First-principles data

When tetragonal Ca₄Bi₂O (space group I4/mmm, tetragonal) is calculated with r2SCAN + SOC (remark: The undoped crystal's own electrons and holes change the coefficient by 10 μV/K or more up to 10¹⁸ per cm³ at 900 K, and the second set's often at heavier doping and lower temperature too. Those values hang on the gap, and on giving electrons and holes the same relaxation time. r2SCAN usually makes a gap too narrow. HSE06 gives these bands a gap of 0.87 eV), the intrinsic conductivity normalised by the relaxation time τ at room temperature is 3.2e-06 ×10¹⁸ per Ω m s, the intrinsic conductivity normalised by the relaxation time τ at 600 K is 0.0054 ×10¹⁸ per Ω m s and the intrinsic conductivity normalised by the relaxation time τ at 900 K is 0.082 ×10¹⁸ per Ω m s.
When hexagonal La₅Pb₃P (space group P6₃/mcm, hexagonal) is calculated with r2SCAN + SOC (remark: The undoped crystal's own electrons and holes change the coefficient by 10 μV/K or more up to 10²⁰ per cm³ at 300 K, up to 10²¹ at 600 K and up to 10²¹ at 900 K, and the second set's often at heavier doping and lower temperature too. Those values, of which some even have their sign reversed, hang on the gap, and on giving electrons and holes the same relaxation time. r2SCAN can close a real gap. HSE06 gives these bands no gap), the undoped electrical conductivity over relaxation time along the a axis at room temperature is 3.4 ×10¹⁸ per Ω m s, the undoped electrical conductivity over relaxation time along the a axis at 600 K is 6.4 ×10¹⁸ per Ω m s, the undoped electrical conductivity over relaxation time along the a axis at 900 K is 9.0 ×10¹⁸ per Ω m s, the conductivity-to-relaxation-time ratio (undoped, c direction, 300 K) is 4.6 ×10¹⁸ per Ω m s, the conductivity-to-relaxation-time ratio (undoped, c direction, 600 K) is 12 ×10¹⁸ per Ω m s and the conductivity-to-relaxation-time ratio (undoped, c direction, 900 K) is 18 ×10¹⁸ per Ω m s.
When NaCl-type terbium monophosphide is calculated with hybrid DFT (HSE06), the intrinsic conductivity normalised by the relaxation time τ at room temperature is 67 ×10¹⁸ per Ω m s, the intrinsic conductivity normalised by the relaxation time τ at 600 K is 68 ×10¹⁸ per Ω m s and the intrinsic conductivity normalised by the relaxation time τ at 900 K is 71 ×10¹⁸ per Ω m s.
We ran HSE06 + SOC on BaCu2SiTe4 (space group I222) and found that its conductivity-to-relaxation-time ratio (undoped, c direction, 300 K) is 1.2e-05 ×10¹⁸ per Ω m s, its conductivity-to-relaxation-time ratio (undoped, c direction, 600 K) is 0.0098 ×10¹⁸ per Ω m s and its conductivity-to-relaxation-time ratio (undoped, c direction, 900 K) is 0.11 ×10¹⁸ per Ω m s.
We ran HSE06 + SOC on Rb2TeI6 (space group Fm-3m) and found that its intrinsic conductivity normalised by the relaxation time τ at 900 K is 0.0015 ×10¹⁸ per Ω m s.
When trigonal AlGeP (space group P3m1, trigonal) is calculated with r2SCAN + SOC (remark: The undoped crystal's own electrons and holes change the coefficient by 10 μV/K or more up to 10¹⁸ per cm³ at 900 K, and the second set's often at heavier doping and lower temperature too. Those values hang on the gap, and on giving electrons and holes the same relaxation time. r2SCAN usually makes a gap too narrow. HSE06 gives these bands a gap of 1.20 eV), the undoped electrical conductivity over relaxation time along the a axis at 600 K is 0.0013 ×10¹⁸ per Ω m s, the undoped electrical conductivity over relaxation time along the a axis at 900 K is 0.047 ×10¹⁸ per Ω m s, the conductivity-to-relaxation-time ratio (undoped, c direction, 600 K) is 0.00063 ×10¹⁸ per Ω m s and the conductivity-to-relaxation-time ratio (undoped, c direction, 900 K) is 0.022 ×10¹⁸ per Ω m s.
When tetragonal SrIr₂Ge₂ (space group I4/mmm, tetragonal) is calculated with HSE06 + SOC, the undoped electrical conductivity over relaxation time along the a axis at room temperature is 290 ×10¹⁸ per Ω m s, the undoped electrical conductivity over relaxation time along the a axis at 600 K is 290 ×10¹⁸ per Ω m s, the undoped electrical conductivity over relaxation time along the a axis at 900 K is 290 ×10¹⁸ per Ω m s, the conductivity-to-relaxation-time ratio (undoped, c direction, 300 K) is 560 ×10¹⁸ per Ω m s, the conductivity-to-relaxation-time ratio (undoped, c direction, 600 K) is 560 ×10¹⁸ per Ω m s and the conductivity-to-relaxation-time ratio (undoped, c direction, 900 K) is 560 ×10¹⁸ per Ω m s.
We ran r2SCAN + SOC on Nb2Ir2InSb (space group I-42d) (remark: The undoped crystal's own electrons and holes change the coefficient by 10 μV/K or more up to 10¹⁸ per cm³ at 600 K and up to 10¹⁹ at 900 K, and the second set's often at heavier doping and lower temperature too. Those values, of which some even have their sign reversed, hang on the gap, and on giving electrons and holes the same relaxation time. HSE06 gives these bands a gap of 1.00 eV) and found that its intrinsic conductivity normalised by the relaxation time τ at room temperature is 2.7e-05 ×10¹⁸ per Ω m s, its intrinsic conductivity normalised by the relaxation time τ at 600 K is 0.021 ×10¹⁸ per Ω m s and its intrinsic conductivity normalised by the relaxation time τ at 900 K is 0.26 ×10¹⁸ per Ω m s.
We ran r2SCAN + SOC on orthorhombic GeTeSe (space group Immm, orthorhombic) (remark: The undoped crystal's own electrons and holes change the coefficient by 10 μV/K or more up to 10²¹ per cm³ at 300 K, up to 10²¹ at 600 K and up to 10²¹ at 900 K, and the second set's often at heavier doping and lower temperature too. Those values hang on the overlap, and on giving electrons and holes the same relaxation time. r2SCAN can close a real gap) and found that its intrinsic conductivity normalised by the relaxation time τ at room temperature is 57 ×10¹⁸ per Ω m s, its intrinsic conductivity normalised by the relaxation time τ at 600 K is 61 ×10¹⁸ per Ω m s and its intrinsic conductivity normalised by the relaxation time τ at 900 K is 66 ×10¹⁸ per Ω m s.
When monoclinic HfZrTiNi₃PdAs₄ (space group Pm, monoclinic) is calculated with HSE06 + SOC, the intrinsic conductivity normalised by the relaxation time τ at room temperature is 18 ×10¹⁸ per Ω m s, the intrinsic conductivity normalised by the relaxation time τ at 600 K is 20 ×10¹⁸ per Ω m s and the intrinsic conductivity normalised by the relaxation time τ at 900 K is 23 ×10¹⁸ per Ω m s.
When hexagonal Ca₄Cu₃Zn₂P₅ (space group P6₃/mmc, hexagonal) is calculated with HSE06 + SOC, the intrinsic conductivity normalised by the relaxation time τ at room temperature is 4.3e-05 ×10¹⁸ per Ω m s, the intrinsic conductivity normalised by the relaxation time τ at 600 K is 0.034 ×10¹⁸ per Ω m s and the intrinsic conductivity normalised by the relaxation time τ at 900 K is 0.40 ×10¹⁸ per Ω m s.
When tetragonal CsAuCl₃ perovskite (space group I4/mmm, tetragonal) is calculated with HSE06 + SOC, the intrinsic conductivity normalised by the relaxation time τ at 600 K is 0.0023 ×10¹⁸ per Ω m s and the intrinsic conductivity normalised by the relaxation time τ at 900 K is 0.075 ×10¹⁸ per Ω m s.
We ran r2SCAN + SOC on orthorhombic Li₂BaSi (space group Pmmn, orthorhombic) (remark: The undoped crystal's own electrons and holes change the coefficient by 10 μV/K or more up to 10²⁰ per cm³ at 300 K, up to 10²⁰ at 600 K and up to 10²⁰ at 900 K, and the second set's often at heavier doping and lower temperature too. Those values hang on the overlap, and on giving electrons and holes the same relaxation time. r2SCAN can close a real gap. HSE06 gives these bands no gap) and found that its undoped electrical conductivity over relaxation time along the a axis at room temperature is 19 ×10¹⁸ per Ω m s, its undoped electrical conductivity over relaxation time along the a axis at 600 K is 23 ×10¹⁸ per Ω m s, its undoped electrical conductivity over relaxation time along the a axis at 900 K is 27 ×10¹⁸ per Ω m s, its intrinsic b-axis conductivity per unit relaxation time (σb/τ) at room temperature is 8.0 ×10¹⁸ per Ω m s, its intrinsic b-axis conductivity per unit relaxation time (σb/τ) at T = 600 K is 9.5 ×10¹⁸ per Ω m s and its intrinsic b-axis conductivity per unit relaxation time (σb/τ) at T = 900 K is 12 ×10¹⁸ per Ω m s.
We ran HSE06 + SOC on Ca5Ga2Sb6 (space group Pbam) and found that its intrinsic conductivity normalised by the relaxation time τ at room temperature is 0.0096 ×10¹⁸ per Ω m s, its intrinsic conductivity normalised by the relaxation time τ at 600 K is 0.48 ×10¹⁸ per Ω m s and its intrinsic conductivity normalised by the relaxation time τ at 900 K is 2.0 ×10¹⁸ per Ω m s.
We ran HSE06 + SOC on orthorhombic Ba₂MgAs₂ (space group Cmc2₁, orthorhombic) and found that its undoped electrical conductivity over relaxation time along the a axis at 900 K is 0.0016 ×10¹⁸ per Ω m s, its intrinsic b-axis conductivity per unit relaxation time (σb/τ) at T = 900 K is 0.00036 ×10¹⁸ per Ω m s and its conductivity-to-relaxation-time ratio (undoped, c direction, 900 K) is 0.00064 ×10¹⁸ per Ω m s.
We ran HSE06 + SOC on CrB-type vanadium monoboride (space group Cmcm, orthorhombic) and found that its intrinsic conductivity normalised by the relaxation time τ at room temperature is 360 ×10¹⁸ per Ω m s, its intrinsic conductivity normalised by the relaxation time τ at 600 K is 350 ×10¹⁸ per Ω m s and its intrinsic conductivity normalised by the relaxation time τ at 900 K is 350 ×10¹⁸ per Ω m s.
When hexagonal KSnAs (space group P6₃mc, hexagonal) is calculated with HSE06 + SOC, the intrinsic conductivity normalised by the relaxation time τ at 600 K is 0.00076 ×10¹⁸ per Ω m s and the intrinsic conductivity normalised by the relaxation time τ at 900 K is 0.025 ×10¹⁸ per Ω m s.
We ran HSE06 + SOC on Cd2TeSe (space group P3m1) and found that its undoped electrical conductivity over relaxation time along the a axis at 600 K is 0.0014 ×10¹⁸ per Ω m s, its undoped electrical conductivity over relaxation time along the a axis at 900 K is 0.032 ×10¹⁸ per Ω m s, its conductivity-to-relaxation-time ratio (undoped, c direction, 600 K) is 0.0011 ×10¹⁸ per Ω m s and its conductivity-to-relaxation-time ratio (undoped, c direction, 900 K) is 0.027 ×10¹⁸ per Ω m s.
We ran HSE06 + SOC on monoclinic BiTeSe (space group C2/m, monoclinic) and found that its intrinsic conductivity per relaxation time σ/τ at room temperature along the least conductive axis is 0.0010 ×10¹⁸ per Ω m s, its intrinsic conductivity per relaxation time σ/τ at 600 K along the least conductive axis is 0.099 ×10¹⁸ per Ω m s and its intrinsic conductivity per relaxation time σ/τ at 900 K along the least conductive axis is 0.61 ×10¹⁸ per Ω m s.
When orthorhombic Ge₂S₃ (space group Pnma, orthorhombic) is calculated with r2SCAN + SOC (remark: The undoped crystal's own electrons and holes change the coefficient by 10 μV/K or more up to 10¹⁹ per cm³ at 600 K and up to 10¹⁹ at 900 K, and the second set's often at heavier doping and lower temperature too. Those values, of which some even have their sign reversed, hang on the gap, and on giving electrons and holes the same relaxation time. r2SCAN usually makes a gap too narrow. HSE06 gives these bands a gap of 0.99 eV), the undoped electrical conductivity over relaxation time along the a axis at room temperature is 0.00012 ×10¹⁸ per Ω m s, the undoped electrical conductivity over relaxation time along the a axis at 600 K is 0.059 ×10¹⁸ per Ω m s, the undoped electrical conductivity over relaxation time along the a axis at 900 K is 0.54 ×10¹⁸ per Ω m s, the intrinsic b-axis conductivity per unit relaxation time (σb/τ) at room temperature is 0.00012 ×10¹⁸ per Ω m s, the intrinsic b-axis conductivity per unit relaxation time (σb/τ) at T = 600 K is 0.075 ×10¹⁸ per Ω m s and the intrinsic b-axis conductivity per unit relaxation time (σb/τ) at T = 900 K is 0.79 ×10¹⁸ per Ω m s.
When tetragonal Pt₅InP (space group P4/mmm, tetragonal) is calculated with r2SCAN + SOC (remark: The undoped crystal's own electrons and holes change the coefficient by 10 μV/K or more up to 10²⁰ per cm³ at 300 K, up to 10²¹ at 600 K and up to 10²¹ at 900 K, and the second set's often at heavier doping and lower temperature too. Those values, of which some even have their sign reversed, hang on the overlap, and on giving electrons and holes the same relaxation time. r2SCAN can close a real gap. HSE06 gives these bands no gap), the undoped electrical conductivity over relaxation time along the a axis at room temperature is 180 ×10¹⁸ per Ω m s, the undoped electrical conductivity over relaxation time along the a axis at 600 K is 180 ×10¹⁸ per Ω m s, the undoped electrical conductivity over relaxation time along the a axis at 900 K is 190 ×10¹⁸ per Ω m s, the conductivity-to-relaxation-time ratio (undoped, c direction, 300 K) is 270 ×10¹⁸ per Ω m s, the conductivity-to-relaxation-time ratio (undoped, c direction, 600 K) is 270 ×10¹⁸ per Ω m s and the conductivity-to-relaxation-time ratio (undoped, c direction, 900 K) is 270 ×10¹⁸ per Ω m s.
We ran r2SCAN + SOC on trigonal YSc₂N₃ (space group P3̄m1, trigonal) (remark: The undoped crystal's own electrons and holes change the coefficient by 10 μV/K or more up to 10¹⁹ per cm³ at 600 K and up to 10²⁰ at 900 K, and the second set's often at heavier doping and lower temperature too. Those values, of which some even have their sign reversed, hang on the gap, and on giving electrons and holes the same relaxation time. r2SCAN usually makes a gap too narrow. HSE06 gives these bands a gap of 0.90 eV) and found that its intrinsic conductivity normalised by the relaxation time τ at room temperature is 0.0026 ×10¹⁸ per Ω m s, its intrinsic conductivity normalised by the relaxation time τ at 600 K is 0.25 ×10¹⁸ per Ω m s and its intrinsic conductivity normalised by the relaxation time τ at 900 K is 1.5 ×10¹⁸ per Ω m s.
When rock salt yttrium monobismuthide (space group Fm3̄m, cubic) is calculated with r2SCAN + SOC (remark: The undoped crystal's own electrons and holes change the coefficient by 10 μV/K or more up to 10²¹ per cm³ at 300 K, up to 10²¹ at 600 K and up to 10²¹ at 900 K, and the second set's often at heavier doping and lower temperature too. Those values, of which some even have their sign reversed, hang on the overlap, and on giving electrons and holes the same relaxation time. r2SCAN can close a real gap. HSE06 gives these bands no gap), the intrinsic conductivity normalised by the relaxation time τ at room temperature is 130 ×10¹⁸ per Ω m s, the intrinsic conductivity normalised by the relaxation time τ at 600 K is 130 ×10¹⁸ per Ω m s and the intrinsic conductivity normalised by the relaxation time τ at 900 K is 130 ×10¹⁸ per Ω m s.
When rhombohedral Zr₃Al₄C₆ (space group R3̄m, rhombohedral) is calculated with HSE06 + SOC, the intrinsic conductivity normalised by the relaxation time τ at room temperature is 130 ×10¹⁸ per Ω m s, the intrinsic conductivity normalised by the relaxation time τ at 600 K is 130 ×10¹⁸ per Ω m s and the intrinsic conductivity normalised by the relaxation time τ at 900 K is 130 ×10¹⁸ per Ω m s.